First-principles data

DFT (r2SCAN) predicts that hexagonal CuMg (P6₃/mmc) has a unit cell volume of 185.3 Å³, a number of formula units Z of 6 and a volume per atom of 15.44 Å³.
DFT-PBEsol predicts that rhombohedral AlBa₂Mg₃ (R3̄m) has a unit cell volume (hexagonal axes, Z = 3) of 543.0 Å³.
DFT (r2SCAN) gives Y5Sc3Bi6As2 (R-3m) a unit cell volume (hexagonal axes, Z = 3) of 1361 Å³.
PET-OMat-S (machine-learned potential) predicts that cubic InLi₂Tl (F4̄3m) has a unit cell volume (Z = 4) of 353.3 Å³.
DFT (LDA) gives rhombohedral As₂In₄PSb (R3m) a unit cell volume (hexagonal axes) of 681.6 Å³, a number of formula units Z of 3 and a volume per atom of 28.40 Å³.
PET-OMAD-S (machine-learned potential) predicts that trigonal CdS₃Zn₂ (P31m) has a unit cell volume of 251.5 Å³ and a number of formula units Z of 2.
DFT-PBE gives monoclinic AgAs₂AuO₆ (C2/c) a unit cell volume of 771.7 Å³, a number of atoms in the cell of 40 and a volume per atom of 19.29 Å³.
MACE-MPA-0 (machine-learned potential) predicts that trigonal MgO₆Zn₅ (P31m) has a unit cell volume (12 atoms) of 148.3 Å³.
DFT-PBEsol predicts that monoclinic CuIrNi₆Ru₈ (C2/m) has a unit cell volume (32 atoms) of 394.9 Å³.
PET-OMAD-S (machine-learned potential) gives tetragonal CHf₂N₂Ta (I4/mmm) a unit cell volume (Z = 2) of 135.3 Å³.
PET-OMAD-S (machine-learned potential) predicts that MoPtCu (P-6m2) has a unit cell volume of 41.59 Å³ and a number of formula units Z of 1.
vdW-DF3-opt2 gives CoO₂Pt delafossite a unit cell volume (hexagonal axes) of 123.5 Å³ and a number of atoms in the cell of 12.
HSE12 gives orthorhombic Co₆GeSi₂Zn₃ (Cmmm) a unit cell volume of 261.7 Å³, a number of formula units Z of 2 and a volume per atom of 10.90 Å³.
DFT (r2SCAN) predicts that rhombohedral InScSeTe (R3m) has a unit cell volume (hexagonal axes, Z = 3) of 338.5 Å³ and a volume per atom of 28.21 Å³.
DFT (r2SCAN) predicts that trigonal CdP₂Zn₂ (P3̄m1) has a unit cell volume of 90.90 Å³ and a number of atoms in the cell of 5.
DFT (r2SCAN) gives monoclinic AgCu₂In₃ (P2₁/c) a unit cell volume (48 atoms) of 902.9 Å³.
DFT-PBEsol gives SiSn (F-43m) a unit cell volume of 215.6 Å³, a number of formula units Z of 4 and a volume per atom of 26.95 Å³.
PET-OMat-S (machine-learned potential) predicts that hexagonal LaRu₃Si₂ (P6/mmm) (remark: doubtful: it relaxed to a cell whose proportions differ from the given one's by over 8%) has a unit cell volume (6 atoms) of 101.5 Å³.
rigid-ion Morse (force field) predicts that orthorhombic BaO₆SrZr₂ (Pmm2) (remark: doubtful) has a unit cell volume of 145.8 Å³ and a number of formula units Z of 1.
r2SCAN+rVV10 predicts that monoclinic CoIS (C2/m) has a unit cell volume (12 atoms) of 261.5 Å³ and a volume per atom of 21.79 Å³.
DFT (r2SCAN) predicts that Sr2AgAuAsPO8 (Amm2) has a unit cell volume (Z = 2) of 410.6 Å³.
r2SCANh predicts that rhombohedral Ba₂FN (R3̄m) has a unit cell volume (hexagonal axes) of 274.4 Å³ and a number of atoms in the cell of 12.
hybrid DFT (HSE06) predicts that Ti2Ta5Nb (I4/mmm) has a unit cell volume of 283.5 Å³ and a number of formula units Z of 2.
DFT-PBEsol gives tetragonal As₂GaIn₂Sb (I4̄m2) a unit cell volume of 339.7 Å³ and a number of formula units Z of 2.